First-principles data

According to hybrid DFT (HSE06), tetragonal CuHg2GaS4 (space group #121) has a unit cell volume (16 atoms) of 356.1 Å³.
At the hybrid DFT (HSE06) level, Lu4Se3S (space group Pm-3m) shows a unit cell volume of 172.2 Å³, a number of formula units Z of 1 and a volume per atom of 21.53 Å³.
At the r²SCAN+rVV10 level, CdO (space group Fm-3m) shows a unit cell volume of 103.0 Å³ and a number of formula units Z of 4.
According to r²SCAN+rVV10, triclinic KSrCu2Cl6 (space group #2) has a unit cell volume of 289.8 Å³ and a number of formula units Z of 1.
At the r²SCAN+rVV10 level, VMo2O6 (space group P42/mnm) shows a unit cell volume (Z = 2) of 189.9 Å³.
At the r²SCAN+rVV10 level, tetragonal NaFeP (space group #129) shows a unit cell volume of 100.9 Å³ and a number of formula units Z of 2.
At the DFT (r2SCAN) level, tetragonal V2MoCr (space group #123) shows a unit cell volume of 54.40 Å³ and a number of atoms in the cell of 4.
At the DFT (r2SCAN) level, YbRh6Si4 (space group P-6m2) shows a unit cell volume (Z = 1) of 157.6 Å³.
According to revTPSS, orthorhombic WRh5 (space group #65) has a unit cell volume of 165.8 Å³ and a number of atoms in the cell of 12.
According to PET-OMat-S (machine-learned potential), Ta2Ni5 (space group Ibam) has a unit cell volume of 357.0 Å³ and a number of atoms in the cell of 28.
At the PET-MAD-S 1.6 (machine-learned potential) level, cubic Na4AuCl3 (space group #221) shows a unit cell volume (Z = 1) of 186.0 Å³ and a volume per atom of 23.25 Å³.
According to r²SCAN+D4, rhombohedral HfSeS (space group #160) has a unit cell volume (hexagonal axes, 9 atoms) of 223.0 Å³ and a volume per atom of 24.78 Å³.
At the DFT (r2SCAN) level, NaAcPb2Se3S (space group Immm) shows a unit cell volume of 464.1 Å³, a number of atoms in the cell of 16 and a volume per atom of 29.01 Å³.
According to DFT (PBEsol), trigonal GaAl2N3 (space group #156) has a unit cell volume of 64.66 Å³ and a number of atoms in the cell of 6.
According to DFT (PBE), In2GaAsSb2 (space group Imm2) has a unit cell volume (Z = 2) of 383.0 Å³.
At the hybrid DFT (HSE06) level, Cu4Si2Se5S (space group Cm) shows a unit cell volume of 490.6 Å³ and a number of atoms in the cell of 24.
According to revPBE, monoclinic LaLuTaAsO8 (space group #8) has a unit cell volume of 314.7 Å³ and a number of formula units Z of 2.
At the DFT (r2SCAN) level, rhombohedral KCuF6 (space group #166) shows a unit cell volume (hexagonal axes) of 338.6 Å³ and a number of formula units Z of 3.
According to r²SCAN+U, orthorhombic HfWO4 (space group #26) has a unit cell volume of 163.1 Å³ and a number of atoms in the cell of 12.
At the DFT (r2SCAN) level, orthorhombic KCdScTe3 (space group #63) shows a unit cell volume (Z = 4) of 792.7 Å³.
At the LDA+SOC level, UNi5 (space group F-43m) shows a unit cell volume of 288.3 Å³ and a number of formula units Z of 4.
At the DFT (r2SCAN) level, monoclinic ThZr2GeO8 (space group #5) shows a unit cell volume (Z = 2) of 294.5 Å³.
According to DFT (PBEsol), KNaTeBr4Cl2 (space group C2) has a unit cell volume of 618.2 Å³, a number of formula units Z of 2 and a volume per atom of 34.34 Å³.
According to rev-vdW-DF2, monoclinic HfZrPt2S8 (space group #10) has a unit cell volume of 245.0 Å³ and a number of formula units Z of 1.